Calculated properties

According to r2SCAN meta-GGA, Al2B24C (Pnn2, orthorhombic) has an energy above hull of 57 meV/atom, a cohesive energy of 6.05 eV/atom, a states at Fermi level of 0.16 per eV per atom, an unenhanced Sommerfeld coefficient of 10.3 mJ/(mol K²) and a density of 2.69 g/cm³.

According to r2SCAN+rVV10, YLa2Sb2 (P4/mbm, tetragonal) has an energy above hull of 4 meV/atom, a cohesive energy of 4.91 eV/atom, a states at Fermi level of 0.72 per eV per atom, an unenhanced Sommerfeld coefficient of 8.50 mJ/(mol K²), a density of 6.44 g/cm³ and a formation energy with spin-orbit coupling of -1.237 eV/atom.

At the r2SCAN meta-GGA level, Y7AsS5 (Cmcm) shows an energy above hull of 33 meV/atom, a cohesive energy of 5.58 eV/atom, a states at Fermi level of 0.45 per eV per atom, an unenhanced Sommerfeld coefficient of 13.8 mJ/(mol K²) and a density of 4.90 g/cm³.

At the r2SCAN meta-GGA level, AlFe4V3 (Pmmm, orthorhombic) shows an energy above hull of 93 meV/atom, a cohesive energy of 4.64 eV/atom, a states at Fermi level of 0.95 per eV per atom, an unenhanced Sommerfeld coefficient of 17.84 mJ/(mol K²) and a density of 6.68 g/cm³.

According to r2SCAN meta-GGA, BiIr4S8 (C2/m) has an energy above hull of 0.0 meV/atom, a cohesive energy of 4.72 eV/atom, a states at Fermi level of 0.04 per eV per atom, an unenhanced Sommerfeld coefficient of 1.0 mJ/(mol K²), a density of 8.65 g/cm³ and a formation energy with spin-orbit coupling of -0.524 eV/atom.

At the r2SCAN meta-GGA level, AlPd6Sc2 (R-3m, rhombohedral) shows an energy above hull of 142 meV/atom, a cohesive energy of 4.81 eV/atom, a states at Fermi level of 0.33 per eV per atom, an unenhanced Sommerfeld coefficient of 6.93 mJ/(mol K²) and a density of 8.35 g/cm³.

According to r2SCAN+rVV10, PbAgK2Br6 (P21/c, monoclinic) has an energy above hull of 24 meV/atom, a cohesive energy of 2.90 eV/atom, a states at Fermi level of 0.22 per eV per atom, an unenhanced Sommerfeld coefficient of 5.2 mJ/(mol K²), a density of 4.57 g/cm³ and a formation energy with spin-orbit coupling of -1.178 eV/atom.

At the r2SCAN meta-GGA level, ZrHf2CaN4 (Imma, orthorhombic) shows an energy above hull of 30 meV/atom, a cohesive energy of 6.82 eV/atom, a states at Fermi level of 0.20 per eV per atom, an unenhanced Sommerfeld coefficient of 3.84 mJ/(mol K²), a density of 9.23 g/cm³ and a formation energy with spin-orbit coupling of -1.862 eV/atom.